Computed values

[GAM] Au2CuZn (space group P4/mmm): unit cell volume = 64.84 Å³, number of atoms in the cell = 4
[hybrid DFT (HSE06)] Cr₃HfC₂N₂ (space group C2/m, #12): volume of the unit cell = 145.5 Å³, number of formula units Z = 2, volume per atom = 9.096 Å³
[r2SCAN0] matlockite-type BaClF: unit cell volume (6 atoms) = 139.3 Å³
[DFT (r2SCAN)] tetragonal BaNi2As2 (space group I4/mmm): volume of the unit cell (10 atoms) = 200.8 Å³
[DFT (LDA)] demicheleite-(I) (BiSI) (space group Pnma): unit cell volume (12 atoms) = 341.0 Å³, volume per atom = 28.42 Å³
[DFT (r2SCAN)] CoZr₂As₂ (space group P-3m1, #164): volume of the unit cell = 174.9 Å³, number of atoms in the cell = 10, volume per atom = 17.49 Å³
[r2SCAN-L] Ir₆CrHf (space group P4/mmm, #123): unit-cell volume (8 atoms) = 118.1 Å³, volume per atom = 14.76 Å³
[DFT (r2SCAN)] InAg₂Ca₃ (space group P4/mmm, #123): unit cell volume = 156.5 Å³, number of atoms in the cell = 6
[DFT-PBEsol] ZnTaTiC (space group R3m, #160): unit cell volume (hexagonal axes, 12 atoms) = 164.9 Å³
[DFT (r2SCAN)] Ba4SbBr5 (space group Immm): unit cell volume (Z = 2) = 850.6 Å³
[DFT (r2SCAN)] TiHf₃Li₈N₈ (space group P-1, #2): cell volume = 386.4 Å³, number of atoms in the cell = 40
[optB86b-vdW] L21 Rh₂MnSb: unit cell volume = 245.9 Å³, number of formula units Z = 4, volume per atom = 15.37 Å³
[DFT (r2SCAN)] MnAgF₄ (space group P2₁/c, #14): unit cell volume = 155.9 Å³, number of formula units Z = 2, volume per atom = 12.99 Å³
[DFT (r2SCAN)] In₄Rh₅Mn (space group P4/mmm, #123): unit cell volume = 159.8 Å³, number of formula units Z = 1, volume per atom = 15.98 Å³
[DFT-PBEsol] GeC3 (space group P-4m2): unit cell volume = 34.05 Å³, number of atoms in the cell = 4, volume per atom = 8.513 Å³
[DFT (r2SCAN)] MgCdHg2Se4 (space group Pmm2): cell volume = 228.4 Å³, number of formula units Z = 1